Computed values

Crystal  Symmetry  Theory  Remark  Result
BeB2O4  I-42d, tetragonal  r2SCAN  -  volume of the conventional unit cell 183.4 Å³; number of formula units Z 4
Mg2SeSO8  Amm2, orthorhombic  SevenNet-0 (machine-learned potential)  -  volume of the conventional unit cell 291.4 Å³; number of atoms in the cell 24
Ir2Rh3Mn3  Cmmm, orthorhombic  r2SCAN  -  unit-cell volume (16 atoms) 218.9 Å³
NbZrN2  P4/mmm, tetragonal  rVV10  -  volume of the conventional unit cell (Z = 1) 46.99 Å³
NaCu3S2  Fd-3m  r2SCAN+rVV10  -  unit cell volume (96 atoms) 1614 Å³; volume per atom 16.81 Å³
AlAcSrO4  I4mm, tetragonal  r2SCAN  -  unit cell volume 186.2 Å³; number of atoms in the cell 14
Pu2NpCa3N6  C2/m, monoclinic  r2SCAN  -  cell volume V (Z = 2) 363.1 Å³
Ta6Ti2Zr  C2/m, monoclinic  PET-OMat-S (machine-learned potential)  -  unit cell volume 333.0 Å³; number of atoms in the cell 18
AuPd2Zr  I4/mmm, tetragonal  LDA  -  cell volume V 127.9 Å³; number of formula units Z 2
InLaO3  P6_3/mmc, hexagonal  HSE06  -  unit-cell volume (Z = 2) 156.1 Å³; volume per atom 15.61 Å³
ScPt3Zn2  P-3m1  r2SCAN  -  unit-cell volume 183.5 Å³; number of formula units Z 2
GaAl2PSb2  Cm  r2SCAN  -  unit-cell volume (Z = 2) 311.6 Å³
Al2CuAgSe4  I-42m, tetragonal  PET-OMat-S (machine-learned potential)  -  unit-cell volume 378.0 Å³; number of atoms in the cell 16
Re2FeSn3  Cmmm  r2SCAN  doubtful  conventional cell volume 237.3 Å³; number of formula units Z 2
Pb3NiMg2Sc3  P6_3/mcm, hexagonal  r2SCAN  -  conventional cell volume (Z = 2) 400.3 Å³
Fe7Ca2O11  C2/m, monoclinic  r2SCAN+U+rVV10  -  cell volume V (Z = 2) 422.4 Å³; volume per atom 10.56 Å³